{"compound": "monoclinic Ba2La3NpN6", "space_group": "C2/m", "method": "DFT-r2SCAN", "net spin moment [Bohr magnetons per atom]": 0.13}
{"compound": "cubic CuHTe", "space_group": "P213", "method": "DFT-HSE06", "calculated E_gap [eV]": 2.23}
{"compound": "tetragonal NiAgIn4", "space_group": "P4/nbm", "system": "(1,1) superlattice", "method": "DFT-r2SCAN", "E_form [eV/atom]": -0.07}
{"compound": "rhombohedral NaCoAsO4", "space_group": "R-3", "method": "DFT-HSE06", "calculated smallest direct gap [eV]": 4.05}
{"compound": "CuAl2 (101) grown on AlN (10-10)", "method": "r²SCAN+rVV10", "shortest nearest-neighbour distance across the interface [Å]": 1.90, "interface dipole potential step ΔV [eV]": 0.881}
{"compound": "tetragonal TaVGe", "space_group": "I4/mmm", "method": "DFT-HSE06", "remark": "doubtful: it includes the strain energy of another functional's geometry", "E_form [eV/atom]": -0.51}
{"compound": "cubic Y3Cu3Sb4", "space_group": "I-43d", "system": "absolute temperature 600 K", "method": "DFT-r2SCAN", "phonon frequency below which 50% of the heat is carried [cm-1]": 47, "phonon frequency below which 90% of the heat is carried [cm-1]": 132}
{"compound": "monoclinic H2MnP2O7", "space_group": "C2/c", "method": "DFT-PBEsol", "largest on-site spin moment [Bohr magnetons]": 4.246}
{"compound": "tetragonal Sr2Cu4GaSn3", "space_group": "P-4m2", "system": "recoil-free γ-ray resonance absorption by tin-119", "method": "DFT-r2SCAN", "average Mössbauer isomer shift (IS) referenced to CaSnO3 or SnO2 [mm/s]": 1.87}
{"compound": "tetragonal Zr2OsPtSb2", "space_group": "I-42d", "method": "DFT-r2SCAN", "electric field gradient Vzz at Zr [×10²¹ V/m²]": 2.34, "EFG asymmetry parameter η at the Zr site": 0.99, "Zr quadrupolar coupling constant CQ (absolute value) [MHz]": 9.97, "highest zero-field quadrupole resonance frequency of the Zr nuclei [MHz]": 2.64, "electric field gradient Vzz at Sb [×10²¹ V/m²]": -8.08, "EFG asymmetry parameter η at the Sb site": 0.82}
{"compound": "Bi2S2Te", "space_group": "C2/m", "system": "-1.5% uniaxial strain along [100]", "method": "HSE06+D3(BJ)", "lowest q = 0 optical phonon frequency ν_opt (minus sign if imaginary) [cm-1]": 48.30}
{"compound": "orthorhombic CoTaSe4", "space_group": "Pmn21", "method": "r²SCAN+rVV10", "E_form [eV/atom]": -0.67}
{"compound": "trigonal HfMo2Si2C5", "space_group": "P3m1", "method": "DFT-r2SCAN", "lowest q = 0 optical phonon frequency ν_opt (minus sign if imaginary) [cm-1]": 37.06}
{"compound": "cubic HfFe4Pd", "space_group": "F-43m", "method": "DFT-r2SCAN", "net spin moment [Bohr magnetons per atom]": 1.60}
{"compound": "trigonal VWS3Se", "space_group": "P3m1", "system": "under 2 GPa pressure", "method": "rVV10", "net spin moment [Bohr magnetons per atom]": 0.14}
{"compound": "rhombohedral Pd3Au2Zn2", "space_group": "R-3m", "method": "DFT-r2SCAN", "reflectance at 450 nm [%]": 53, "reflectance at 550 nm [%]": 58, "reflectance at 633 nm [%]": 60, "reflectance at 650 nm [%]": 60}
{"compound": "MgHgSi2P4", "space_group": "I-4", "system": "at 600 K", "method": "DFT-r2SCAN", "cubic anharmonicity of the forces at classical thermal amplitudes as a percentage of the harmonic term": 23, "percent of heat-carrying phonon scattering due to four-phonon processes": 26, "off-diagonal contribution to lattice thermal conductivity in percent": 7}
{"compound": "PbPtCl6", "space_group": "R-3m", "method": "r²SCAN+rVV10 shifted to the HSE06 gap", "refractive index in the long-wavelength limit": 2.21, "electronic part of the relative permittivity (εel)": 4.90, "index of refraction n for 589 nm light": 2.36, "birefringence Δn at long wavelengths": 0.205, "birefringence (λ = 589 nm)": 0.233, "optical absorption edge at 1 μm⁻¹ (direct transitions only) [eV]": 2.79}
{"compound": "Sr2Ni4GeSi", "space_group": "P-3m1", "method": "DFT-r2SCAN", "a-axis lattice constant [Å]": 4.053, "lattice parameter c [Å]": 10.49}
{"compound": "cubic V4N", "space_group": "Pm-3m", "system": "biaxially strained by -0.5% in the (110) plane", "method": "DFT-HSE06", "mean density of states in a window of roughly ±0.2 eV centred on EF [states/eV per atom]": 0.582, "E(ε) − E(0) [meV atom⁻¹]": -6.034, "average in-plane stress (tensile positive) [GPa]": 7.802}
{"compound": "monoclinic Li3Ce2AgSe6", "space_group": "C2/m", "method": "DFT-r2SCAN", "average volume per atom [Å3/atom]": 23.2}
{"compound": "CrGe", "space_group": "Amm2", "method": "DFT-r2SCAN", "mean net atomic charge of Cr from Bader analysis [e]": 0.55, "mean net atomic charge of Ge from Bader analysis [e]": -0.55}
{"compound": "rhombohedral Zr2Ir3Sn2", "space_group": "R3m", "system": "recoil-free γ-ray resonance absorption by tin-119", "method": "DFT-r2SCAN", "average Mössbauer isomer shift (IS) referenced to CaSnO3 or SnO2 [mm/s]": 1.35}
{"compound": "orthorhombic Y2Rh4Sn3", "space_group": "Cmce", "method": "DFT-r2SCAN", "Y 4d orbital occupancy per atom": 1.9, "centre of gravity of the occupied Y 4d states with respect to the Fermi energy [eV]": -2.61, "Rh 4d orbital occupancy per atom": 8.5, "centre of gravity of the occupied Rh 4d states with respect to the Fermi energy [eV]": -2.51, "Sn 5s orbital occupancy per atom": 1.3, "centre of gravity of the occupied Sn 5s states with respect to the Fermi energy [eV]": -8.30}
{"compound": "Ag (100) grown on Cu3TaS4 (100), fit 4", "method": "r²SCAN+rVV10", "remark": "this method failed a lab check: work of separation", "separation work [J/m^2]": 0.972}
{"compound": "Au (111) grown on V (110)", "method": "r²SCAN+rVV10", "separation work [J/m^2]": 3.88, "shortest nearest-neighbour distance across the interface [Å]": 2.55, "contact potential Vc [eV]": 0.277}
{"compound": "trigonal CoNiAs2", "space_group": "P-3m1", "method": "DFT-r2SCAN", "Co 3d orbital occupancy per atom": 8.0, "centre of gravity of the occupied Co 3d states with respect to the Fermi energy [eV]": -2.02, "Ni 3d orbital occupancy per atom": 8.8, "centre of gravity of the occupied Ni 3d states with respect to the Fermi energy [eV]": -2.52, "As 4s orbital occupancy per atom": 1.7, "centre of gravity of the occupied As 4s states with respect to the Fermi energy [eV]": -11.86}
{"compound": "tetragonal HfTe4", "space_group": "P4/mcc", "system": "(110) surface, 9.2 Å thin film", "method": "DFT-HSE06", "calculated lowest direct band-gap energy E_dir [eV]": 0.699}
{"compound": "Ti3Rh2Ir", "space_group": "P4/mmm", "method": "DFT-r2SCAN", "Ti 3d orbital occupancy per atom": 2.8, "centre of gravity of the occupied Ti 3d states with respect to the Fermi energy [eV]": -2.69, "Rh 4d orbital occupancy per atom": 8.3, "centre of gravity of the occupied Rh 4d states with respect to the Fermi energy [eV]": -3.38, "Ir 5d orbital occupancy per atom": 7.9, "centre of gravity of the occupied Ir 5d states with respect to the Fermi energy [eV]": -3.88}
{"compound": "tetragonal VFeGa", "space_group": "I4mm", "method": "DFT-r2SCAN", "modulus of rigidity [GPa]": 72.6, "Young's modulus [GPa]": 183, "Poisson's ratio σ": 0.26, "density ρ [g cm⁻³]": 7.56, "bulk modulus (K) [GPa]": 127, "universal elastic anisotropy index": 1.7}
{"compound": "Li2H6PtO6", "space_group": "P-3", "system": "-2.25% biaxial strain in the (0001) plane", "method": "rVV10", "lowest q = 0 optical phonon frequency ν_opt (minus sign if imaginary) [cm-1]": 165.5}
{"compound": "rhombohedral MnPaF6", "space_group": "R-3", "method": "r²SCAN+U", "E_form [eV/atom]": -3.67}